Simulation summary

Within PBEsol, TiNb5W2Al4 (I4mm) is found to have a volume of the conventional unit cell of 391.7 Å³ and a number of formula units Z of 2. Within r²SCAN, In3N2As (P3m1) is found to have a volume of the conventional unit cell of 115.7 Å³ and a number of atoms in the cell of 6. Mg3Os2P2 (C2/m) was studied in r²SCAN, where its volume of the conventional unit cell (14 atoms) equals 231.7 Å³ and its volume per atom equals 16.55 Å³. Within PBEsol, ScGa2AlO6 (R3) is found to have a volume of the conventional unit cell (hexagonal axes) of 297.4 Å³ and a number of atoms in the cell of 30. Al5P3Sb2 (Cm) was studied in PBEsol, where its volume of the conventional unit cell equals 472.4 Å³, its number of formula units Z equals 2 and its volume per atom equals 23.62 Å³. Cu2ClF (P4/mmm) was studied in PBEsol, where its volume of the conventional unit cell (Z = 1) equals 53.67 Å³ and its volume per atom equals 13.42 Å³. Within PBEsol, Au3NiSn4 (P-3m1) is found to have a volume of the conventional unit cell (8 atoms) of 166.1 Å³ and a volume per atom of 20.77 Å³. InTiO3 (P2_1/c) was studied in r2SCAN+U, where its volume of the conventional unit cell (80 atoms) equals 1103 Å³ and its volume per atom equals 13.79 Å³.